Ni-Pt-Bi compound NiPtBi2 (P-3m1, trigonal)
functional: r2SCAN meta-GGA
energy above the hull (EAH): 75 meV atom⁻¹
cohesion energy: 3.86 eV per atom
DOS at E_F: 0.53 per eV per atom
unenhanced Sommerfeld coefficient γ: 5.00 mJ/(mol K²)
density: 13.19 g/cc
E_form (SOC): -0.043 eV per atom

Mg-Co compound Mg11Co2 (I-43m, cubic)
functional: r2SCAN meta-GGA
energy above the hull (EAH): 90 meV atom⁻¹
cohesion energy: 2.08 eV per atom
DOS at E_F: 0.32 per eV per atom
unenhanced Sommerfeld coefficient γ: 9.8 mJ/(mol K²)
density: 2.50 g/cc

Sr-Y-Mg compound SrYMg2 (P4/mmm, tetragonal)
functional: r2SCAN meta-GGA
energy above the hull (EAH): 71 meV atom⁻¹
cohesion energy: 2.36 eV per atom
DOS at E_F: 0.75 per eV per atom
unenhanced Sommerfeld coefficient γ: 7.12 mJ/(mol K²)
density: 2.96 g/cc

Ba-Ca-Mg-Pd compound BaCa2MgPd (P4/mmm, tetragonal)
functional: r2SCAN meta-GGA
energy above the hull (EAH): 63 meV atom⁻¹
cohesion energy: 2.71 eV per atom
DOS at E_F: 0.53 per eV per atom
unenhanced Sommerfeld coefficient γ: 6.25 mJ/(mol K²)
density: 3.35 g/cc

TiTa2V2B6 (Cmmm)
functional: r2SCAN meta-GGA
energy above the hull (EAH): 32 meV atom⁻¹
cohesion energy: 7.03 eV per atom
DOS at E_F: 0.24 per eV per atom
unenhanced Sommerfeld coefficient γ: 6.2 mJ/(mol K²)
density: 8.96 g/cc
E_form (SOC): -0.927 eV per atom

Pt5IrSe12 (platinum iridium selenide) (C2/m, monoclinic)
functional: r2SCAN+rVV10
energy above the hull (EAH): 14 meV atom⁻¹
cohesion energy: 4.35 eV per atom
DOS at E_F: 0.22 per eV per atom
unenhanced Sommerfeld coefficient γ: 9.2 mJ/(mol K²)
density: 9.17 g/cc
E_form (SOC): -0.418 eV per atom

In2TaNb2S6 (indium tantalum niobium sulfide) (R32, rhombohedral)
functional: r2SCAN+rVV10
energy above the hull (EAH): 16 meV atom⁻¹
cohesion energy: 5.25 eV per atom
DOS at E_F: 0.26 per eV per atom
unenhanced Sommerfeld coefficient γ: 6.7 mJ/(mol K²)
density: 5.52 g/cc
E_form (SOC): -1.099 eV per atom

Fe-V-Al compound Fe2VAl (P4/mmm, tetragonal)
functional: r2SCAN meta-GGA
energy above the hull (EAH): 64 meV atom⁻¹
cohesion energy: 4.60 eV per atom
DOS at E_F: 0.28 per eV per atom
unenhanced Sommerfeld coefficient γ: 2.60 mJ/(mol K²)
density: 6.90 g/cc